First-principles data

crystal	space group	case	theory	remark	result	measured
Ga3B2NSb4	R3m	-	HSE06 hybrid DFT	-	theoretical energy gap 0.00 eV	-
Ag6TiF12	R-3	-	r2SCAN meta-GGA	-	principal EFG component Vzz at the Ag site 2.87 ×10²¹ V/m²; ηQ(Ag) 0.22; principal EFG component Vzz at the Ti site 0.82 ×10²¹ V/m²; ηQ(Ti) 0.00; Ti quadrupolar coupling constant CQ (absolute value) 4.90 MHz; position of the highest-frequency peak in the titanium NQR spectrum 1.05 MHz	-
MgB2C2	Pnnm	neutral interstitial C, 60-atom simulation cell, with respect to the elemental phases	HSE06 hybrid DFT	-	formation enthalpy 4.63 eV	-
Ge4Se9	Pca21	-	r2SCAN and r2SCAN+rVV10	-	static relative permittivity 8.1	-
AuAs2	C2/c	-	r2SCAN meta-GGA	-	Au 5d electron count per atom (filled states) 9.5; occupied Au 5d band centre relative to EF -4.99 eV; As 4s electron count per atom (filled states) 1.8; occupied As 4s band centre relative to EF -11.48 eV; As 4p electron count per atom (filled states) 3.4; occupied As 4p band centre relative to EF -4.23 eV	-
FeTiF6	P-1	-	MS1	not the ground state; doubtful: it includes the strain energy of another functional's geometry	E_form -2.96 eV per atom	-
C7H4Cl2N4	P21/c	-	r2SCAN+rVV10 shifted to the HSE06 gap	-	refractive index at 589 nm for light polarized at 18° to a 1.58; index of refraction for b-polarized light (589 nm) 2.00; index of refraction at 589 nm for light polarized 20° from the c-axis 2.02	-
B32 LiIn	-	-	r2SCAN+D3	-	cell length a 6.763 Å	a = 6.801 Å (NaTl type, 300 K, neutron diffraction)
NiCoF4	Cmmm	at T = 600 K	r2SCAN+U	-	frequency ω at which the normalized cumulative κL of 100 nm grains reaches 50% 111 cm^-1; frequency ω at which the normalized cumulative κL of 100 nm grains reaches 90% 248 cm^-1	-
Mg30AlVO32	P4/mmm	-	r2SCAN+U shifted to the HSE06 gap	-	theoretical absorption edge offset above Eg 0.14 eV; photon energy at which the direct absorption coefficient reaches 10 μm⁻¹ 0.94 eV; α at 589 nm (direct transitions only) 1.5 per μm; theoretical maximum power conversion efficiency of a 0.5 μm thick solar cell from direct absorption 19.1 %	-
Ag4Au2Sn	C2/m	-	r2SCAN meta-GGA	-	cell volume per atom 18.7 Å³/atom	-
1L-SnS2 supported on Ta2Se	-	-	r2SCAN+rVV10	-	unrelaxed work of adhesion 0.361 J m-2; interlayer distance 3.197 Å; work function Φ of the contact 3.766 eV; E_vac(with sheet) − E_vac(without sheet) 1.382 eV	-
CoTe6O13	P-1	-	r2SCAN+U	-	antiferromagnetic ordering temperature 9.0 K; magnetic ordering temperature in the mean-field approximation 13 K; θCW -13 K; magnon bandwidth 2.3 meV; spin-wave velocity vsw (maximum) 1.6 km s⁻¹; slowest magnon speed 0.94 km s⁻¹	-
NbMo3Mn8	P3m1	-	r2SCAN meta-GGA	-	bare plasma frequency ωpl 1.38 eV; vF,rms 1.42 ×10⁵ m/s; electrical resistivity times electron MFP 39.6 ×10⁻¹⁶ Ω m²; ħω_p,min 1.17 eV; ωp,max 1.74 eV; best-axis ρλ 26.0 ×10⁻¹⁶ Ω m²	-
Fe5Pt4Au	P4/mmm	-	r2SCAN meta-GGA	-	imaginary part of the dielectric constant due to interband transitions at 3 eV 15; imaginary part of the dielectric constant due to interband transitions at 5 eV 6.8	-
GeAsTe	Pnna	-	r2SCAN+rVV10	-	average on-site harmonic force constant for germanium 175 N/m; average on-site harmonic force constant for arsenic 135 N/m; average on-site harmonic force constant for tellurium 105 N/m	-
Ba5Ta2O10	Cmc21	-	r2SCAN with spin–orbit coupling	-	r2SCAN+SOC band gap 3.43 eV	-
Sr2Si5N8	Pmn21	hole transport	r2SCAN with spin–orbit coupling	-	maximum PF/τ at 300 K 10 ×10¹⁰ W/(m K² s); maximum PF/τ at 600 K 22 ×10¹⁰ W/(m K² s); maximum PF/τ at 900 K 29 ×10¹⁰ W/(m K² s)	-
ZrRh4Ga3	R-3m	-	r2SCAN meta-GGA	-	theoretical energy gap 0.00 eV	-
La2Ti2O7 (lanthanum dititanate)	Cmc21	-	r2SCAN meta-GGA	signs depend on the cell's orientation	piezoelectric stress coefficient e15 -1.52 C m⁻²; piezoelectric stress coefficient e24 0.61 C m⁻²; piezoelectric stress coefficient e31 -0.25 C m⁻²; piezoelectric stress coefficient e32 -0.99 C m⁻²; piezoelectric stress coefficient e33 -5.26 C m⁻²	-
(100) YScN2 surface	P4/mmm	outermost layer a half layer of YN, subsurface ScN	r2SCAN meta-GGA	-	theoretical surface band gap 0.43 eV	-
LaNi4Cu8	I4/mmm	-	r2SCAN meta-GGA	-	La 5d contribution to N(EF) in states per eV per La atom 0.42; La 4f contribution to N(EF) in states per eV per La atom 0.069; Ni 3d contribution to N(EF) in states per eV per Ni atom 0.75; Cu 3d contribution to N(EF) in states per eV per Cu atom 0.12	-
Ca3In2O6	I4/mmm	-	mBEEF	doubtful: it includes the strain energy of another functional's geometry	E_form -2.36 eV per atom	-
Ba2Ti7O16	R-3	hole transport	r2SCAN with spin–orbit coupling	-	thermoelectric power (TEP) at 300 K with doping of 1e+18 per cubic centimetre 753 μV K⁻¹; thermoelectric power (TEP) at 300 K with doping of 1e+19 per cubic centimetre 555 μV K⁻¹; thermoelectric power (TEP) at 300 K with doping of 1e+20 per cubic centimetre 359 μV K⁻¹; thermoelectric power (TEP) at 300 K with doping of 1e+21 per cubic centimetre 168 μV K⁻¹	-
Ba2MgIn3Ge4	P-4m2	-	r2SCAN meta-GGA	-	volume-normalized absorption cross section of a small nanosphere in water (400–700 nm) 12 μm²/μm³; volume-normalized absorption cross section of a small nanosphere in water (700–1350 nm) 6.2 μm²/μm³	-
LaScGa2	P4/mmm	-	GGA-PBEsol	without LO-TO splitting	highest optical phonon frequency at Γ 201 cm^-1	-
ScPd4Cu	C2/m	-	r2SCAN meta-GGA	-	reflectance at 450 nm 55 %; reflectance at 550 nm 56 %; reflectance at 633 nm 57 %; reflectance at 650 nm 57 %	-
NaHfS2	R-3m	-	PET-MAD-S 1.6 (machine-learned potential)	-	Hill shear modulus 38.13 GPa; Young's modulus E in the Hill approximation 94.93 GPa; elastic stiffness coefficient c11 132.4 GPa; elastic stiffness coefficient c12 34.27 GPa; elastic stiffness coefficient c13 36.13 GPa; elastic stiffness coefficient c33 89.09 GPa	-
C6H9N3S	P-1	-	r2SCAN+rVV10	-	me* at 3° from [1−10] 1.7 mₑ; me* at 8° from [110] 4.3 mₑ; electron effective mass me* at 2° from the (001) normal 31 mₑ	-
K3Ce2HoS6	C2/m	-	HSE06 hybrid DFT	4f levels left out	theoretical energy gap 3.03 eV	-
MnCo	Pm-3m	-	r2SCAN meta-GGA	-	bare plasma frequency ωpl 5.40 eV; vF,rms 4.15 ×10⁵ m/s; electrical resistivity times electron MFP 7.59 ×10⁻¹⁶ Ω m²; degree of transport spin polarisation 84 %	-
LiCeP4O12	C2/c	-	r2SCAN+U	-	VB1–VB2 splitting in the spin channel of the VBM 0.00 eV	-